Hf5Zr3S4 (hafnium zirconium sulfide) (space group Cm)
functional: r²SCAN+SOC
electronic density of states near the Fermi level (within about 0.4 eV): 0.316 states/eV per atom

film of MgGeP2(001) (I-42d) on Sr2TiO4(001) (I4/mmm), coincidence cell 2
functional: r²SCAN+rVV10 with HSE06 band edges
valence band offset ΔEv (positive if lower in Sr2TiO4): 3.40 eV
conduction band offset ΔEc (positive if lower in Sr2TiO4): 1.95 eV

La2Rh3Ir (space group R-3m)
functional: r²SCAN
bulk modulus B: 156 GPa

CdMg2C3N6 (space group C2/m)
functional: GGA-PBEsol
low-frequency dielectric constant: 9.7